First-principles data

We ran r²SCAN on CuNi4Se8 (space group F-43m) and found that its net moment per formula unit is 0.23 μB. We ran HSE06 on PuOCl (plutonium oxide chloride) (space group P4/nmm, No. 129) and found that its total magnetic moment is 5.00 μB per formula unit. We ran r²SCAN on Mg₂Zn₃Si₂O₁₀ (space group C222₁, No. 20) and found that its total spin moment is 0.00 μB per formula unit. We ran r²SCAN on the yttrium zirconium silicide Y₄ZrSi (space group C2/m, No. 12) and found that its net magnetic moment is 0.05 μB/formula unit. When FeSe (iron monoselenide) (space group P6₃/mmc, No. 194) is calculated with PBEsol (remark: other calculations of this phase find no net moment), the net moment per formula unit is 1.85 μB. We ran LDA on Co₂Si (dicobalt silicide) (space group Pnma, No. 62) and found that its magnetic moment is 0.00 μB per formula unit. We ran PBEsol on intermetallic Fe₅Co₅PtNi (space group Imm2, No. 44) (remark: another spin order may be lower) and found that its net moment is 23.23 μB/formula unit. When the molybdenum sulfide Mo₃S₄ (space group P6₃/m, No. 176) is calculated with r²SCAN, the total magnetic moment per formula unit is 1.08 μB.